KSbTe2S6 (space group R3) | r2SCAN+rVV10 shifted to the HSE06 gap | static refractive index n(0) 2.94 | clamped-ion dielectric permittivity ε(∞) 8.62 | refractive index at a wavelength of 589 nm 3.70 | long-wavelength birefringence 0.310 | 589 nm birefringence 0.713 | E_onset (direct absorption, α = 1/μm) 1.69 eV
C4H4Br4O4Pb3 (space group Pbcn) | r2SCAN shifted to the HSE06 gap+SOC | static refractive index n(0) 2.16 | clamped-ion dielectric permittivity ε(∞) 4.65 | refractive index at a wavelength of 589 nm 2.27 | long-wavelength birefringence 0.017 | 589 nm birefringence 0.031 | Abbe's number 13
CaYCr2O8 (space group F222) | r2SCAN+U shifted to the HSE06 gap | static refractive index n(0) 2.23 | clamped-ion dielectric permittivity ε(∞) 4.98 | long-wavelength birefringence 0.052 | 589 nm birefringence 0.771 | E_onset (direct absorption, α = 1/μm) 1.83 eV
RaLaCoIrO6 (space group P1) | r2SCAN+U shifted to the HSE06 gap | static refractive index n(0) 2.71 | clamped-ion dielectric permittivity ε(∞) 7.35 | refractive index at a wavelength of 589 nm 2.80 | long-wavelength birefringence 0.201 | 589 nm birefringence 0.690 | E_onset (direct absorption, α = 1/μm) 1.25 eV
Rb5LiO2Te (space group P4/mmm) | r2SCAN+rVV10 shifted to the HSE06 gap | static refractive index n(0) 1.79 | clamped-ion dielectric permittivity ε(∞) 3.21 | refractive index at a wavelength of 589 nm 1.92 | long-wavelength birefringence 0.000 | 589 nm birefringence 0.021 | E_onset (direct absorption, α = 1/μm) 2.29 eV
Ag2GeF8 (space group C2/m) | r2SCAN+rVV10 shifted to the HSE06 gap | static refractive index n(0) 1.77 | clamped-ion dielectric permittivity ε(∞) 3.13 | refractive index at a wavelength of 589 nm 1.92 | long-wavelength birefringence 0.235 | 589 nm birefringence 0.325 | E_onset (direct absorption, α = 1/μm) 2.69 eV
RbHgGa2I8 (space group P-3) | r2SCAN+rVV10 shifted to the HSE06 gap | static refractive index n(0) 2.51 | clamped-ion dielectric permittivity ε(∞) 6.29 | refractive index at a wavelength of 589 nm 2.66 | long-wavelength birefringence 0.624 | 589 nm birefringence 0.278 | E_onset (direct absorption, α = 1/μm) 0.72 eV
LiCaUN3 (space group P21/m) | r2SCAN shifted to the HSE06 gap+SOC | static refractive index n(0) 2.46 | clamped-ion dielectric permittivity ε(∞) 6.07 | refractive index at a wavelength of 589 nm 2.66 | long-wavelength birefringence 0.377 | 589 nm birefringence 0.506 | E_onset (direct absorption, α = 1/μm) 2.40 eV
Sr3SnS4 (space group I4/mmm) | r2SCAN+rVV10 shifted to the HSE06 gap | static refractive index n(0) 2.71 | clamped-ion dielectric permittivity ε(∞) 7.35 | refractive index at a wavelength of 589 nm 2.97 | long-wavelength birefringence 0.425 | 589 nm birefringence 0.572 | E_onset (direct absorption, α = 1/μm) 1.46 eV
CaZnBr4 (space group Cmcm) | r2SCAN+rVV10 shifted to the HSE06 gap | static refractive index n(0) 1.83 | clamped-ion dielectric permittivity ε(∞) 3.34 | refractive index at a wavelength of 589 nm 1.86 | long-wavelength birefringence 0.040 | 589 nm birefringence 0.042 | Abbe's number 32
MgNiSnO(PO4)2 (space group Pnma) | r2SCAN+U shifted to the HSE06 gap | static refractive index n(0) 1.67 | clamped-ion dielectric permittivity ε(∞) 2.80 | refractive index at a wavelength of 589 nm 1.69 | long-wavelength birefringence 0.034 | 589 nm birefringence 0.035 | Abbe's number 59
Li2SiTe3 (space group Cmc21) | r2SCAN+rVV10 shifted to the HSE06 gap | static refractive index n(0) 2.50 | clamped-ion dielectric permittivity ε(∞) 6.24 | refractive index at a wavelength of 589 nm 2.79 | long-wavelength birefringence 0.141 | 589 nm birefringence 0.287 | E_onset (direct absorption, α = 1/μm) 2.39 eV
Rb7K5O6 (space group Amm2) | r2SCAN+rVV10 shifted to the HSE06 gap | static refractive index n(0) 1.75 | clamped-ion dielectric permittivity ε(∞) 3.06 | refractive index at a wavelength of 589 nm 1.98 | long-wavelength birefringence 0.067 | 589 nm birefringence 0.242 | E_onset (direct absorption, α = 1/μm) 2.08 eV
Ba5Y8Ni4O21 (space group I4/m) | r2SCAN+U shifted to the HSE06 gap | static refractive index n(0) 2.00 | clamped-ion dielectric permittivity ε(∞) 3.99 | refractive index at a wavelength of 589 nm 2.04 | long-wavelength birefringence 0.018 | 589 nm birefringence 0.020 | Abbe's number 36
MnScWO6 (space group P42nm) | r2SCAN+U shifted to the HSE06 gap | static refractive index n(0) 2.26 | clamped-ion dielectric permittivity ε(∞) 5.09 | refractive index at a wavelength of 589 nm 2.36 | long-wavelength birefringence 0.179 | 589 nm birefringence 0.195 | Abbe's number 14
La2P3N7 (space group C2/c) | r2SCAN shifted to the HSE06 gap | static refractive index n(0) 2.22 | clamped-ion dielectric permittivity ε(∞) 4.92 | refractive index at a wavelength of 589 nm 2.27 | long-wavelength birefringence 0.090 | 589 nm birefringence 0.101 | Abbe's number 31
RbMnScF6 (space group P312) | r2SCAN+U shifted to the HSE06 gap | static refractive index n(0) 1.42 | clamped-ion dielectric permittivity ε(∞) 2.01 | refractive index at a wavelength of 589 nm 1.43 | long-wavelength birefringence 0.018 | 589 nm birefringence 0.019 | Abbe's number 75
Rb4PuO5 (space group I4) | r2SCAN shifted to the HSE06 gap | static refractive index n(0) 1.79 | clamped-ion dielectric permittivity ε(∞) 3.21 | refractive index at a wavelength of 589 nm 1.83 | long-wavelength birefringence 0.094 | 589 nm birefringence 0.096 | Abbe's number 24
W(BO3)2 (space group C2/m) | r2SCAN+rVV10 shifted to the HSE06 gap | static refractive index n(0) 2.00 | clamped-ion dielectric permittivity ε(∞) 4.01 | refractive index at a wavelength of 589 nm 2.08 | long-wavelength birefringence 0.224 | 589 nm birefringence 0.256 | Abbe's number 18
Rb2PrHoO4 (space group P2/m) | r2SCAN shifted to the HSE06 gap | static refractive index n(0) 1.85 | clamped-ion dielectric permittivity ε(∞) 3.41 | refractive index at a wavelength of 589 nm 1.88 | long-wavelength birefringence 0.077 | 589 nm birefringence 0.083 | Abbe's number 38
TlGaBr4 (space group P21/c) | r2SCAN+rVV10 shifted to the HSE06 gap | static refractive index n(0) 1.96 | clamped-ion dielectric permittivity ε(∞) 3.82 | refractive index at a wavelength of 589 nm 2.01 | long-wavelength birefringence 0.025 | 589 nm birefringence 0.028 | Abbe's number 25
Li6FeBr6Cl2 (space group I4/mmm) | r2SCAN+U shifted to the HSE06 gap | static refractive index n(0) 1.82 | clamped-ion dielectric permittivity ε(∞) 3.31 | refractive index at a wavelength of 589 nm 1.85 | Abbe's number 36 | E_onset (direct absorption, α = 1/μm) 4.13 eV | calculated absorption onset relative to the band gap 0.28 eV
KCrGeS3 (space group P21/m) | r2SCAN shifted to the HSE06 gap | static refractive index n(0) 2.71 | clamped-ion dielectric permittivity ε(∞) 7.32 | refractive index at a wavelength of 589 nm 3.06 | long-wavelength birefringence 0.606 | 589 nm birefringence 0.817 | E_onset (direct absorption, α = 1/μm) 1.66 eV
C7H13NO4 (space group Pc) | r2SCAN+rVV10 shifted to the HSE06 gap | static refractive index n(0) 1.60 | clamped-ion dielectric permittivity ε(∞) 2.54 | refractive index at a wavelength of 589 nm 1.61 | long-wavelength birefringence 0.083 | 589 nm birefringence 0.089 | Abbe's number 63
KHfSe2F (space group P21/m) | r2SCAN+rVV10 shifted to the HSE06 gap | static refractive index n(0) 2.32 | clamped-ion dielectric permittivity ε(∞) 5.39 | refractive index at a wavelength of 589 nm 2.61 | long-wavelength birefringence 0.572 | 589 nm birefringence 1.007 | E_onset (direct absorption, α = 1/μm) 2.46 eV
Na4Tb3BiS8 (space group R-3m) | r2SCAN shifted to the HSE06 gap | static refractive index n(0) 2.36 | clamped-ion dielectric permittivity ε(∞) 5.57 | refractive index at a wavelength of 589 nm 2.50 | long-wavelength birefringence 0.150 | 589 nm birefringence 0.191 | Abbe's number 13
Y3Fe2Al3O12 garnet | r2SCAN+U shifted to the HSE06 gap | static refractive index n(0) 1.91 | clamped-ion dielectric permittivity ε(∞) 3.63 | refractive index at a wavelength of 589 nm 1.94 | Abbe's number 34 | E_onset (direct absorption, α = 1/μm) 4.27 eV | calculated absorption onset relative to the band gap 0.05 eV
Rb3CuTe2 (space group R-3c) | r2SCAN+rVV10 shifted to the HSE06 gap | static refractive index n(0) 1.95 | clamped-ion dielectric permittivity ε(∞) 3.81 | refractive index at a wavelength of 589 nm 2.07 | long-wavelength birefringence 0.219 | 589 nm birefringence 0.279 | Abbe's number 10
Bi2GeSe4 (space group R3m) | r2SCAN+rVV10 shifted to the HSE06 gap | static refractive index n(0) 4.71 | clamped-ion dielectric permittivity ε(∞) 22.2 | refractive index at a wavelength of 589 nm 5.43 | long-wavelength birefringence 0.186 | 589 nm birefringence 0.250 | E_onset (direct absorption, α = 1/μm) 0.47 eV
CuAl2Cl8 (copper(II) tetrachloroaluminate) (space group P21/c) | r2SCAN+rVV10 shifted to the HSE06 gap | static refractive index n(0) 1.71 | clamped-ion dielectric permittivity ε(∞) 2.92 | refractive index at a wavelength of 589 nm 1.75 | long-wavelength birefringence 0.073 | 589 nm birefringence 0.099 | Abbe's number 18
Ge3(BF4)F5 (space group P21/c) | r2SCAN+rVV10 shifted to the HSE06 gap | static refractive index n(0) 1.63 | clamped-ion dielectric permittivity ε(∞) 2.66 | refractive index at a wavelength of 589 nm 1.66 | long-wavelength birefringence 0.037 | 589 nm birefringence 0.041 | Abbe's number 37
US2Cl2 (space group C2/m) | r2SCAN+rVV10 shifted to the HSE06 gap | static refractive index n(0) 2.10 | clamped-ion dielectric permittivity ε(∞) 4.39 | refractive index at a wavelength of 589 nm 2.19 | long-wavelength birefringence 0.133 | 589 nm birefringence 0.180 | E_onset (direct absorption, α = 1/μm) 2.67 eV